BaVO₂H (space group P4/mmm, tetragonal) | PBEsol | magnetic moment: 0.00 μB per formula unit
Ge₃Te₄ (space group R3̄m, rhombohedral) | r²SCAN+rVV10 | total magnetic moment: 0.00 μB/formula unit
GeSb₂O₇ (space group P4̄m2, tetragonal) | r²SCAN+rVV10 | magnetic moment: 0.00 μB/formula unit
AgCu₃Co₂Bi₂ (space group R3m, rhombohedral) | PBEsol (remark: another spin order may be lower) | magnetic moment: 1.33 μB/formula unit
NaNi₂AlO₆ (space group C2/m, monoclinic) | PBEsol | magnetic moment: 0.00 μB/formula unit
SmYFe6 (space group R3m) | r²SCAN (remark: 4f moments left out) | net moment per formula unit: 13.33 μB
VCo5Pt6 (space group Immm) | r²SCAN | total magnetic moment: 10.09 μB/formula unit
LaCo₄Zn (space group Cmmm, orthorhombic) | r²SCAN | magnetic moment per formula unit: 0.00 μB
PdPtSi (space group C2/m) | r²SCAN | net magnetic moment: 0.00 μB per formula unit
Mg₄Pt₄Ga (space group I4/mmm, tetragonal) | PBE | total spin moment per formula unit: 0.00 μB
ZnHfTeO₆ (space group P3̄1c, trigonal) | r²SCANh | net magnetic moment: 0.00 μB/formula unit
WTi2Se6 (space group P-31m) | r²SCAN (remark: another spin order may be lower) | magnetic moment: 2.00 μB/formula unit
TiV3Ga2C2 (space group P3m1) | r²SCAN | magnetic moment: 0.00 μB/formula unit
CoCuAl (space group F4̄3m, cubic) | PBEsol (remark: doubtful; another spin order may be lower) | magnetic moment: 0.61 μB/formula unit
CaB₃C (space group P4/mbm, tetragonal) | r²SCAN | net moment per formula unit: 0.00 μB
Cu₅F₈ (space group C2/m, monoclinic) | r²SCAN | total spin moment per formula unit: 3.00 μB
CsCoAsCl₆ (space group C2, monoclinic) | r²SCAN+U+rVV10 | total spin moment: 3.00 μB per formula unit
BaAsO₃ (space group P2₁/c, monoclinic) | r²SCAN | net magnetic moment: 0.00 μB/formula unit
Cs₃NaS₂ (space group P2₁/m, monoclinic) | r²SCAN+rVV10 | magnetic moment: 0.00 μB/formula unit
DyFe₆Ga₆ (space group Immm, orthorhombic) | r²SCAN (remark: 4f moments left out) | magnetic moment per formula unit: 13.09 μB
NaAgPuI6 (space group P312) | r²SCAN+rVV10 | total magnetic moment: 0.00 μB/formula unit
In4Te3 (space group Pnnm) | HSE06 | net moment per formula unit: 0.00 μB
W₃Al (space group Fm3̄m, cubic) | r²SCAN | magnetic moment: 0.00 μB per formula unit
barium metaborate (BaB₂O₄) (space group P2₁/c, monoclinic) | r²SCAN | net moment: 0.00 μB/formula unit
CuAl (space group P4/nmm, tetragonal) | r²SCAN | total spin moment: 0.00 μB/formula unit
MnCo₄Ni₃ (space group P4̄m2, tetragonal) | PBE (remark: another spin order may be lower) | net moment: 11.38 μB per formula unit
double perovskite Ca₂FeWO₆ | r²SCAN+U | total magnetic moment per formula unit: 0.00 μB
Ba₂InAlO₅ (space group P6̄m2, hexagonal) | HSE06 | total spin moment per formula unit: 0.00 μB
ThRuAsO (space group P4/nmm, tetragonal) | r²SCAN | net moment: 0.00 μB per formula unit
VFe2ScN (space group P4/mmm) | TM (remark: another spin order may be lower) | total magnetic moment: 0.96 μB per formula unit
magnesium hafnate (MgHfO₃) (space group R3̄, rhombohedral) | r²SCANh | magnetic moment: 0.00 μB/formula unit
ErZrBi (space group P4/nmm, tetragonal) | PBEsol (remark: another spin order may be lower) | total spin moment per formula unit: 2.42 μB